1. CuMg14HgO16 [Pmmm, no. 47]: r2SCAN+U maximum zone-center phonon frequency without the nonanalytic correction 666 cm^-1, fraction of the total IR intensity in the strongest line 28 %, IR intensity of the strongest mode 5594 km/mol per formula unit, volume-normalised total infrared band strength 63.30 km/mol per Å³, position of the strongest IR band 361 cm^-1
2. HfZrO4 [P21/c]: r²SCAN Fröhlich α (holes) 3.44, hole-polaron binding energy E_b 299 meV, polaron-renormalized hole effective mass 4.2 m_0, averaged LO-phonon energy E_LO 83 meV
3. Hf2AlSi2(100) surface [Immm, no. 71], 9.6 Å slab: LDA D(E) averaged from about 0.2 eV below to about 0.2 eV above E_F 0.522 states/eV per atom
4. Mg3ZnO4 [C2/m, no. 12], ε_biax = +1.5% in the (100) plane, all other strains zero: HSE06 calculated minimum vertical band gap 5.272 eV
5. MgPd4Pt2 [C2/m]: r²SCAN real permittivity ε′ at 633 nm -17, absorptive part ε_2 of the complex permittivity for 633 nm light 21
6. Ru5B2 [P63/mmc, no. 194]: r²SCAN density ρ 10.65 g cm⁻³, energy above the convex hull of competing phases 321 meV/atom, cohesive energy per atom 6.15 eV per atom, D(E_F) 1.01 per eV per atom
7. CePt3B [P4mm, no. 99]: r²SCAN optical absorption per unit volume of a small spherical particle in water between 400 and 700 nm 12 μm²/μm³, optical absorption per unit volume of a small spherical particle in water between 700 and 1350 nm 3.2 μm²/μm³
8. Y3BiSe6 [P21/m, no. 11]: r2SCAN+rVV10 mean atoms-in-molecules (AIM) charge on Y 1.96 e, mean atoms-in-molecules (AIM) charge on Bi 1.22 e, mean atoms-in-molecules (AIM) charge on Se -1.19 e
9. BeHg3Se2Te2 [Pmm2, no. 25]: PBEsol lowest zone-center optical phonon frequency (negative if imaginary) 11.65 cm^-1
10. Sn2SeS [R-3m, no. 166]: r2SCAN+rVV10 Sn 5s orbital occupancy per atom 1.9, centroid of the occupied Sn 5s PDOS (E_F = 0) -6.36 eV, Sn 5p orbital occupancy per atom 1.7, Se 4p orbital occupancy per atom 4.5, centroid of the occupied Se 4p PDOS (E_F = 0) -3.72 eV, S 3p orbital occupancy per atom 4.6
11. Ca4AsPO [I4mm], electrons: HSE06 + spin-orbit coupling thermopower at 300 K for a doping level of 1e+18 cm⁻³ -364 uV/K, thermopower at 300 K for a doping level of 1e+19 cm⁻³ -178 uV/K, thermopower at 300 K for a doping level of 1e+20 cm⁻³ -53 uV/K
12. AlGeSe3 [P-31m, no. 162], for T = 300 K: r2SCAN+rVV10 cubic anharmonic force as a percentage of the harmonic force at classical thermal displacements 16, 4ph percentage of the scattering rate of heat-carrying modes 4, wave-like tunneling share of κ_L in percent 3
13. Li4MgN3H3 [Imm2, no. 44]: r2SCAN shifted to the HSE06 gap a-axis refractive index at 589 nm 1.90, real part of the refractive index for E ∥ b at 589 nm 1.88, refractive index n in the crystallographic c direction at λ = 589 nm 1.80
14. PdAg [Pmmn]: r²SCAN mean atoms-in-molecules (AIM) charge on Pd -0.11 e, mean atoms-in-molecules (AIM) charge on Ag 0.11 e
15. Hf4S [P2/c]: r²SCAN hafnium 5d density of states at the Fermi energy per eV per hafnium atom 0.57, sulfur 3p density of states at the Fermi energy per eV per sulfur atom 0.038
16. ScIrAu2 [P4/mmm, no. 123]: r²SCAN electronic density of states N(E_F) with SO coupling 0.16 per eV per atom
17. PbCuF5 [P-1]: r2SCAN+U absolute value of the spin moment μ_S at the Cu site (SOC included) 0.76 Bohr magnetons
18. LiPuBe2H8 [P-3, no. 147]: r²SCAN magnetic moment 0.4 μB per atom
19. CuInTe2(110)/LaP(100) interface, fit 2: r2SCAN+rVV10 with HSE06 band edges valence band step from LaP to CuInTe2 0.154 eV, conduction band step from LaP to CuInTe2 0.911 eV
20. U2Ir3Si5 [Ibam]: r²SCAN density of states at the Fermi energy 0.53 per eV per atom
21. F-43m TiCoSb(110) on I-42d CuGaSe2(101): r2SCAN+rVV10 with HSE06 band edges valence band step from CuGaSe2 to TiCoSb 0.26 eV, conduction band step from CuGaSe2 to TiCoSb 0.30 eV
22. V2Co3Rh3 [Pmmm, no. 47]: r²SCAN magnetization 0.39 T, degree of spin polarisation at the Fermi energy -75 %
23. CoNi4Ga5 [P4/mmm, no. 123]: r²SCAN compression modulus 178 GPa
24. SnPb2CGe2 [I-4m2], +5.4% shear strain between [001] and [110]: HSE06 lowest zone-center optical phonon frequency (negative if imaginary) 40.31 cm^-1